Simulation summary

CsCl-type ThTe(100) on a wolframite InNbO4(110) substrate by r2SCAN+rVV10 (remark: this method failed a lab check: work of separation) -> work of interfacial separation 3.84 J m⁻²
AgAs2Ca2Cu (P-6m2), in the unit cell of Sr2AgCuAs2 by PBEsol -> DOS within ~0.2 eV of E_F 0.154 states/eV per atom
Pt3Cu (R-3m) by r2SCAN -> optical dielectric constant (real part, 633 nm) -18, absorptive part ε_2 of the complex permittivity for 633 nm light 21
NaRbTe3V (Cmcm) by r2SCAN+rVV10 -> E above hull 101 meV per atom, E_coh per atom 3.18 eV per atom, density ρ 4.13 g/cc, formation energy E_f calculated with spin–orbit coupling (SOC) -0.772 eV per atom
cesium bismuthide (Fm-3m), CB electrons by HSE06 + SOC -> peak relaxation-time-normalized power factor at 900 K with S at least 100 μV K⁻¹ in absolute value 8.6 ×10¹⁰ W/(m K² s)
MnNTi (P4/nmm), double counting: following, bands: pbesol, kelvin: 600 by PBEsol+DMFT at 600 K, paramagnetic -> E_g (DMFT, paramagnetic) 0.0 eV, DMFT quasiparticle mass enhancement m*/m_b 3.30, γ per formula unit (DMFT) 18.2 mJ/(mol K²), maximum persistent local moment μ_loc (one Cartesian component, paramagnetic DMFT) 1.80 Bohr magnetons, maximum root-mean-square z component of the instantaneous local moment in DMFT 2.67 Bohr magnetons
Sc5O6 (C2/m) by r2SCAN -> scandium 3d density of states at the Fermi energy per eV per scandium atom 0.70, oxygen 2p density of states at the Fermi energy per eV per oxygen atom 0.058
Gd6MnSi2S14 (P3) by r2SCAN -> per-atom electron population of the occupied S(3p) states 4.7, normalized first moment of the occupied S 3p projected density of states about the VBM -2.91 eV